Calculated properties

Within DFT (r2SCAN), a (110)-oriented surface of AuGeP (C2) (top layer Ge, then Au) is found to have a work function Φ of 4.3 eV.

Within r2SCAN+SOC, the (100) surface of Nb2WSi2 (P4/mbm) (9.8 Å film) is found to have a work function Φ of 4.4 eV.

A thin (001)-oriented layer of Au3Ag6In2 (approximately 10 Å thick, indexed in the ordered unit cell, with Bi on the outermost Ag sites) was studied in DFT (r2SCAN) (remark: doubtful), where its work function Φ equals 3.8 eV.

Within DFT-LDA, a (101)-oriented surface of Sr2Pd (I4/mcm) (d_slab = 5.1 Å) is found to have a work function Φ of 1.7 eV.

Within DFT (r2SCAN), a (10-10)-oriented surface of MgZn2-type ScRe2 (top layer Sc2Re, then 2 Re) is found to have a work function Φ of 3.7 eV.

Within r2SCAN+rVV10, a (110)-oriented surface of Lu3SnC (Pm-3m) is found to have a work function Φ of 3.0 eV.

Within DFT (r2SCAN), a thin (110)-oriented layer of BaZn (~11 Å thick, outermost Ba replaced by Zr) is found to have a work function Φ of 3.7 eV.

Within DFT (r2SCAN), a (010)-oriented surface of Cr4AlB6 (Cmmm) (top layer half a layer of Al, then Cr) is found to have a work function Φ of 4.0 eV.

A (111)-oriented surface of Ag3Au5 (Cmmm) was studied in DFT (r2SCAN), where its work function Φ equals 4.7 eV.

Within DFT (r2SCAN), a (110)-oriented surface of CaMnB4 (Pbam) is found to have a work function Φ of 3.4 eV.

Within DFT (r2SCAN), a (110)-oriented surface of ZrNiGa2 (I4mm) (top layer half a layer of Ni2Ga4, then Zr) is found to have a work function Φ of 4.3 eV.

A (001)-oriented surface of Y2PdAl8 (P4/mmm) (top layer 2 Al, then Y) was studied in DFT (r2SCAN), where its work function Φ equals 4.4 eV.

A thin (10-11)-oriented layer of Ti4Mo3 (parent-cubic {433} orientation, with a thickness of about 11 Å) was studied in hybrid DFT (HSE06), where its work function Φ equals 3.1 eV.

The (10-10) surface of Ba3MnN3 (P63/m) (ending in Ba over N) was studied in DFT (r2SCAN), where its work function Φ equals 2.3 eV.

Within DFT (r2SCAN), a (010)-oriented surface of CoGa2Al (Cmcm) (top layer Al, then 2 Ga) is found to have a work function Φ of 4.4 eV.

Within DFT (r2SCAN), the (110) surface of Fe3Ge (Fm-3m) (ending in Fe3Ge over Fe3Ge) is found to have a work function Φ of 4.6 eV.

Within DFT (PBEsol), a (100)-oriented surface of TaMoO4 (I41md) (d_slab = 3.4 Å) is found to have a work function Φ of 5.5 eV.

Within DFT (r2SCAN), a (111)-oriented surface of LaRu2B2 (Fddd) (top layer La, then B) is found to have a work function Φ of 2.9 eV.

Within DFT (r2SCAN), a (11-22)-oriented surface of Nb2Co3Al (P63/mmc) is found to have a work function Φ of 4.3 eV.

Within DFT (PBEsol), a (010)-oriented surface of Y6PSe3S2 (C2/m) (d_slab = 17.7 Å) is found to have a work function Φ of 2.7 eV.

Within DFT (PBEsol), a (110)-oriented surface of Sc2IrAg (Fm-3m) (d_slab = 4.6 Å) is found to have a work function Φ of 3.5 eV.

Within DFT (r2SCAN), a (001)-oriented surface of Sc3PN (Cmcm) (top layer half a layer of ScP, then Sc) is found to have a work function Φ of 3.3 eV.

Within DFT (r2SCAN), a (311)-oriented surface of LuRh2 Laves phase (top layer half a layer of Rh, then Lu) is found to have a work function Φ of 4.0 eV.

A (0001)-oriented surface of CrRu3 (P63/mmc) (d_slab = 4.2 Å) was studied in MGGAC, where its work function Φ equals 5.0 eV.

Within HSEsol, a 2D form of ZrMo2Se4Te2 (Cm) (N = 2 layers) (remark: doubtful) is found to have a work function Φ of 5.2 eV.

A 2D form of lithium hexachloroiridate(IV) (R-3) (thickness 1 layer) was studied in vdW-DF, where its work function Φ equals 7.1 eV.

Within DFT (PBEsol), the (100) surface of HfTiN2 (I41/amd) is found to have a work function Φ of 2.6 eV.

Within DFT (r2SCAN), a (10-10)-oriented surface of CuAs (P63/mmc) is found to have a work function Φ of 4.8 eV.

Within DFT (r2SCAN), a (11-21)-oriented surface of Nd2Zn6Ge3 (P-62m) (top layer half a layer of Zn, then 4 Zn) is found to have a work function Φ of 4.0 eV.

Within r2SCAN+rVV10, a (10-17)-oriented surface of Y2N (R-3m) is found to have a work function Φ of 3.1 eV.

Within DFT (r2SCAN), a (001)-oriented surface of EuNi5As3 (Cmcm) (top layer half a layer of Ni, then EuAs) is found to have a work function Φ of 3.4 eV.

A (101)-oriented surface of ScIrTe (Pnma) was studied in r2SCAN+rVV10, where its work function Φ equals 4.5 eV.